DFT results

According to DFT-r2SCAN, Ni2 Pt8 Rh3 (space group #2) has a volume of 14.4 Å³ per atom.
According to G0W0 from r²SCAN, As1 Ga1 In1 P1 (space group #160) has a theoretical band gap by G0W0 of 0.78 eV.
According to r²SCAN+rVV10, NbAu2(10-10) on CaO(100), coincidence cell 2 has a shortest distance across of 2.14 Å and an interface dipole of 2.99 eV.
At the DFT-r2SCAN level, As4 Ca2 Hf1 Zr1 (space group #10) shows an electrons per atom (filled shells, Hf 5d) of 2.7, an electrons per atom (filled shells, Zr 4d) of 2.8, an electrons per atom (filled shells, As 4s) of 1.6, a band centre from the Fermi level (filled shells, As 4s) of -10.62 eV, an electrons per atom (filled shells, As 4p) of 4.3 and a band centre from the Fermi level (filled shells, As 4p) of -2.53 eV.
At the DFT-r2SCAN level, Ca2 La1 Zn1 (space group #99) shows a states at the Fermi level per eV per atom of its element (Ca 3d) of 0.39, a states at the Fermi level per eV per atom of its element (La 5d) of 0.90, a states at the Fermi level per eV per atom of its element (La 4f) of 0.085 and a states at the Fermi level per eV per atom of its element (Zn 3d) of 0.008.
According to DFT-r2SCAN, Co5 Cr2 Mn1 (space group #139) has a formation energy of 0.11 eV per atom.
According to DFT-r2SCAN, Bi1 Ru2 Sb1 (space group #14) (2 + 2 superlattice) has a density of 11.39 g/cm³, a mean distance to the nearest neighbour of 2.631 Å, a lattice constant a of 7.573 Å, a lattice constant b of 6.802 Å, a lattice constant c of 6.035 Å and a β of the conventional cell of 90.21 °.
According to DFT-r2SCAN, Ga1 O4 Os1 (space group #109) has a states at the Fermi level per eV per atom of its element (Ga 4s) of 0.006, a states at the Fermi level per eV per atom of its element (Ga 4p) of 0.00, a states at the Fermi level per eV per atom of its element (Os 5d) of 0.11 and a states at the Fermi level per eV per atom of its element (O 2p) of 0.018.
According to DFT-r2SCAN, Al2 Ge1 Mg1 N4 (space group #121) has a mean Bader basin volume (Mg) of 5.0 Å³, a mean Bader basin volume (Al) of 3.9 Å³, a mean Bader basin volume (Ge) of 8.8 Å³ and a mean Bader basin volume (N) of 16.7 Å³.
At the DFT-HSE06 level, Cl3 Sb1 Sr3 (space group #221) shows a theoretical least direct gap of 2.40 eV, a theoretical band gap with spin-orbit coupling of 2.24 eV and a theoretical least direct gap with spin-orbit coupling of 2.24 eV.
At the r²SCAN+U level, Cu2 F2 O1 (space group #72) shows an energy above hull of 212 meV/atom and a density of 5.38 g/cm³.
At the r²SCAN+rVV10 level, In3AsS3 (space group Cm) shows a bulk modulus of 32 GPa.
At the r²SCAN + spin-orbit coupling level, p-type conduction in pirquitasite (silver zinc tin sulfide) (space group #82) (remark: The undoped crystal's own electrons and holes change the coefficient by 10 μV/K or more up to 10¹⁸ per cm³ at 900 K, and the second set's often at heavier doping and lower temperature too. Those values hang on the gap, and on giving electrons and holes the same relaxation time. r2SCAN usually makes a gap too narrow. HSE06 gives these bands a gap of 1.63 eV) shows a highest power factor over relaxation time (300 K) of 11 ×10¹⁰ W/(m K² s), a highest power factor over relaxation time (600 K) of 31 ×10¹⁰ W/(m K² s) and a highest power factor over relaxation time (900 K) of 47 ×10¹⁰ W/(m K² s).
According to HISS, Li6 Sr1 Zn4 (space group #187) (on the lattice of SrMg6Zn4) has a theoretical band gap of 0.00 eV.
At the DFT-r2SCAN level, C4 Ge1 Si3 Ta2 (space group #119) (-3% biaxial strain in the (110) plane) shows a strain normal to the (110) plane of 3.291 %.
At the r²SCAN and r²SCAN+rVV10 level, BiO(IO3) (space group Pca21) (remark: signs depend on the cell's orientation) shows an electrons' part of the Pockels coefficient (r33) of 1.40 pm/V, an electrons' part of the Pockels coefficient (r13) of 1.49 pm/V, an electrons' part of the Pockels coefficient (r51) of 1.49 pm/V, an electrons' part of the Pockels coefficient (r42) of -0.36 pm/V and an electrons' part of the Pockels coefficient (r23) of -0.40 pm/V.